r²SCAN+rVV10 run on Cl₈Ga₂Sr (P2/c) finished: cell volume = 601.7 Å³, number of formula units Z = 2, volume per atom = 27.35 Å³
r²SCAN run on CrPd4Ag (Pmmm) finished: cell volume = 90.96 Å³, number of atoms in the cell = 6
MACE-MPA-0 (machine-learned potential) run on Cu₂V (Immm) finished: cell volume = 74.82 Å³, number of atoms in the cell = 6, volume per atom = 12.47 Å³
r²SCAN run on GaTc₂V (Fm3̄m) finished: cell volume = 220.5 Å³, number of formula units Z = 4
r²SCAN run on BaMnO₆PbRe (Imm2) finished: cell volume (Z = 2) = 272.6 Å³
GGA-PBEsol run on Ni₂Si₂Zr (Fmmm) finished: cell volume = 268.5 Å³, number of formula units Z = 4
GGA-PBE run on Ge₂Hf₂NiPt (P4̄m2) finished: cell volume (6 atoms) = 109.2 Å³, volume per atom = 18.20 Å³
r²SCAN run on Co₆GaGe₄Zn (P6/mmm) (remark: doubtful) finished: cell volume = 163.3 Å³, number of formula units Z = 1
r²SCAN run on Al₂AsGaP₂ (Imm2) finished: cell volume = 254.8 Å³, number of formula units Z = 2, volume per atom = 21.23 Å³
r²SCAN run on Ba2PdGe (R3m) finished: cell volume (hexagonal axes, Z = 3) = 476.9 Å³
PET-OMat-S (machine-learned potential) run on AlLa₂LuO₆ (R3̄) finished: cell volume (hexagonal axes) = 387.1 Å³, number of atoms in the cell = 30, volume per atom = 12.90 Å³
GGA-PBEsol run on L12 PdPt₃ finished: cell volume = 59.52 Å³, number of atoms in the cell = 4, volume per atom = 14.88 Å³
PET-OMat-S (machine-learned potential) run on Ni₄Pt₃Sn (C2/m) finished: cell volume = 220.1 Å³, number of atoms in the cell = 16, volume per atom = 13.75 Å³
HSE12 run on Nb₂Ni₅Ta₂ (Immm) finished: cell volume (Z = 2) = 245.4 Å³
r²SCAN run on AsCuSSi (R3m) finished: cell volume (hexagonal axes) = 228.2 Å³, number of formula units Z = 3
r²SCAN+rVV10 run on AlP (P6₃mc) finished: cell volume = 163.6 Å³, number of formula units Z = 4